Calculations on BiSbSe3 (space group #62) (300 K) with r2SCAN+rVV10 yield a median group velocity of heat-carrying phonons along the direction of highest thermal conductivity of 1.3 km s⁻¹ and a median lifetime of heat-carrying phonons along the direction of highest thermal conductivity of 12 ps.
Calculations on CaGe4O9 (space group #5) (300 K) with r²SCAN yield a median vg (heat carriers, lowest-κ direction) of 2.5 km s⁻¹ and a κ-weighted median phonon lifetime for transport along the least conductive direction of 9.2 ps.
Calculations on W3MoSe4S4 (space group #187) (600 K) with r2SCAN+rVV10 yield a median vg (heat carriers, lowest-κ direction) of 1.4 km s⁻¹ and a κ-weighted median phonon lifetime for transport along the least conductive direction of 52 ps.
Calculations on Cs2HfS3 (space group #63) (300 K) with r2SCAN+rVV10 yield a median vg (heat carriers, lowest-κ direction) of 1.2 km s⁻¹ and a κ-weighted median phonon lifetime for transport along the least conductive direction of 7.4 ps.
Calculations on CoTaTe2 (space group P3m1) (at 300 K) with r2SCAN+rVV10 yield a median vg (heat carriers, lowest-κ direction) of 1.4 km s⁻¹ and a κ-weighted median phonon lifetime for transport along the least conductive direction of 190 ps.
Calculations on LiBeN (space group #14) (300 K) with r²SCAN yield a median vg (heat carriers, lowest-κ direction) of 3.2 km s⁻¹ and a κ-weighted median phonon lifetime for transport along the least conductive direction of 5.1 ps.
Calculations on CsHoZnSe3 (space group #63) (300 K) with r2SCAN+rVV10 yield a median vg (heat carriers, lowest-κ direction) of 1.1 km s⁻¹ and a κ-weighted median phonon lifetime for transport along the least conductive direction of 16 ps.
Calculations on Sn2TeSe3 (space group Pm) (at 300 K) with r2SCAN+rVV10 yield a median group velocity of heat-carrying phonons along the direction of highest thermal conductivity of 1.9 km s⁻¹ and a median lifetime of heat-carrying phonons along the direction of highest thermal conductivity of 11 ps.
With r²SCAN, we obtain for KNaTeO3·3H2O (space group #159) (300 K) a median vg of heat-carrying phonons of 2.2 km s⁻¹.
With r2SCAN+rVV10, we obtain for GaRhSe3 (space group #62) (300 K) a median vg (heat carriers, lowest-κ direction) of 1.3 km s⁻¹ and a κ-weighted median phonon lifetime for transport along the least conductive direction of 91 ps.
Calculations on 1T-VCl2 (600 K) with r2SCAN+U+rVV10 yield a median vg (heat carriers, lowest-κ direction) of 1.4 km s⁻¹ and a κ-weighted median phonon lifetime for transport along the least conductive direction of 9.4 ps.
With r2SCAN+rVV10, we obtain for ZnSiP (space group #8) (300 K) a median vg (heat carriers, lowest-κ direction) of 1.8 km s⁻¹ and a κ-weighted median phonon lifetime for transport along the least conductive direction of 9.5 ps.
With r2SCAN+rVV10, we obtain for SnHPO3 (space group Cc) (at 300 K) a median group velocity of heat-carrying phonons along the direction of highest thermal conductivity of 2.1 km s⁻¹ and a median lifetime of heat-carrying phonons along the direction of highest thermal conductivity of 10 ps.
With r2SCAN+U+rVV10, we obtain for VOBr (space group #59) (600 K) a median group velocity of heat-carrying phonons along the direction of highest thermal conductivity of 2.5 km s⁻¹ and a median lifetime of heat-carrying phonons along the direction of highest thermal conductivity of 2.4 ps.
With r²SCAN, we obtain for KCuO2 (space group Cmcm) (at 600 K) a median group velocity of heat-carrying phonons along the direction of highest thermal conductivity of 3.9 km s⁻¹ and a median lifetime of heat-carrying phonons along the direction of highest thermal conductivity of 0.62 ps.
With r2SCAN+U, we obtain for U2(C2O4)F6·2H2O (space group C2/c) (at 300 K) a median vg (heat carriers, lowest-κ direction) of 1.7 km s⁻¹ and a κ-weighted median phonon lifetime for transport along the least conductive direction of 9.2 ps.
Calculations on PaS2I (space group Pmmn) (at 600 K) with r2SCAN+rVV10 yield a median vg (heat carriers, lowest-κ direction) of 0.89 km s⁻¹ and a κ-weighted median phonon lifetime for transport along the least conductive direction of 12 ps.
With r²SCAN, we obtain for CaGeIrO6 (space group P-31c) (at 600 K) a median group velocity of heat-carrying phonons along the direction of highest thermal conductivity of 2.6 km s⁻¹ and a median lifetime of heat-carrying phonons along the direction of highest thermal conductivity of 6.0 ps.
With r²SCAN, we obtain for PbLa3VO8 (space group #63) (600 K) a median group velocity of heat-carrying phonons along the direction of highest thermal conductivity of 1.8 km s⁻¹ and a median lifetime of heat-carrying phonons along the direction of highest thermal conductivity of 3.1 ps.
With r2SCAN+U, we obtain for Cr2TiO4 (space group #141) (600 K) a median vg (heat carriers, lowest-κ direction) of 1.3 km s⁻¹ and a κ-weighted median phonon lifetime for transport along the least conductive direction of 5.1 ps.